Calculated properties

* Ta3MoN4 [P-6m2]: r2SCAN meta-GGA unit-cell volume 84.80 Å³, number of formula units Z 1
* α-tin monoxide [P4/nmm]: DFT-LDA unit-cell volume (4 atoms) 66.63 Å³
* MnPd2Ga [Fm-3m]: TM cell volume V (16 atoms) 228.6 Å³
* Ca5V3O12 [P212121]: r2SCAN+U volume of the unit cell (80 atoms) 1131 Å³
* FePb2TaO6 [Fm-3m]: DFT (PBE) (remark: not the ground state) conventional cell volume 526.9 Å³, number of formula units Z 4
* Yb6LuScO2 [Fm-3m]: rMS-RPBEl unit cell volume (40 atoms) 960.8 Å³
* B4NP2As [Pm]: DFT (PBEsol) unit cell volume (Z = 1) 83.84 Å³, volume per atom 10.48 Å³
* YSn5 [Cmmm]: r2SCAN meta-GGA unit cell volume 320.3 Å³, number of atoms in the cell 12
* CaTl2Se2O8 [R-3m]: HISS+SOC unit cell volume (hexagonal axes) 636.5 Å³, number of atoms in the cell 39
* Cd3SeS2 [Cc]: r2SCAN meta-GGA unit cell volume (Z = 4) 635.5 Å³
* Ni3AgCu2Au2 [R3m]: SevenNet-0 (machine-learned potential) unit-cell volume (hexagonal axes) 330.9 Å³, number of formula units Z 3
* Sc2GaTiO6 [R-3]: r2SCAN+U unit cell volume (hexagonal axes) 754.8 Å³, number of atoms in the cell 60
* CuZn4O5 [Immm]: DFT (PBEsol) unit cell volume 192.5 Å³, number of atoms in the cell 20
* titanium dioxide (TiO2) [P42/nmc]: optB88-vdW unit cell volume (Z = 2) 60.20 Å³
* Sr3ZrTi2O9 [P4/mmm]: rigid-ion Morse (force field) unit cell volume (15 atoms) 194.1 Å³, volume per atom 12.94 Å³
* Ga5BAsSb5 [Pmm2]: DFT-LDA cell volume (Z = 1) 300.1 Å³
* Nb2O5 [Pba2]: r2SCAN meta-GGA cell volume V (Z = 2) 173.2 Å³
* Mg3SeO2 [Cmc21]: PET-OMAD-S+D3(BJ) (machine-learned potential) volume of the unit cell (24 atoms) 356.0 Å³
* Al6P2Sb3As [Cm]: PET-OMAD-S (machine-learned potential) conventional cell volume (24 atoms) 595.1 Å³
* Ac3Ge2C12 [P-3m1]: r2SCAN+rVV10 unit cell volume (Z = 1) 260.6 Å³, volume per atom 15.33 Å³
* MnV4O5 [P-1]: r2SCAN+U conventional cell volume (10 atoms) 102.1 Å³
* RhPtO2 [R-3m]: MACE-MPA-0 (machine-learned potential) unit cell volume (hexagonal axes) 148.4 Å³, number of formula units Z 3
* LaScAl2O6 [I-42m]: SevenNet-0 (machine-learned potential) volume of the unit cell (20 atoms) 207.8 Å³
* MgCdHgMnO4 [Cm]: r2SCAN meta-GGA (remark: not the ground state) unit-cell volume 231.0 Å³, number of formula units Z 2